DFT results

PbCd$_2$SeTe$_2$ in Cm, monoclinic
functional: PBEsol
cell volume V: 420.3 Å³
number of formula units Z: 2

Cs$_2$VO(SO$_4$)$_2$ in Cc, monoclinic
functional: r²SCAN+U+rVV10
volume of the unit cell: 912.8 Å³
number of atoms in the cell: 56

Ta2P in Pnma
functional: OFR2
cell volume: 187.0 Å³
number of formula units Z: 4

AgScMoO$_5$ in I4/mmm, tetragonal
functional: r2SCAN
unit cell volume (32 atoms): 557.1 Å³